Simulation summary

With the study of a defect (r2SCAN+rVV10, against HSE06's band edges), we obtain for Cr incorporated on the Si sublattice in CdI2-type SiS₂ an E_f(defect) at EF = (EV + EC)/2 for the most favorable chemical potentials of 0.18 eV.
Calculations on an Al interstitial defect in ordered ZnSe₀.₇₅S₀.₂₅ [No. 160] with the study of a defect (r2SCAN, against HSE06's band edges) yield an E_f(defect) at EF = (EV + EC)/2 for the most favorable chemical potentials of 2.64 eV and a midgap interstitial formation energy E_form relative to the elemental phase of 2.35 eV.
With the study of a defect (r2SCAN, against HSE06's band edges), we obtain for an Al interstitial defect in dolomite-type SrSn(BO₃)₂ [No. 148] an E_f(defect) at EF = (EV + EC)/2 for the most favorable chemical potentials of 3.53 eV and a midgap interstitial formation energy E_form relative to the elemental phase of -0.43 eV.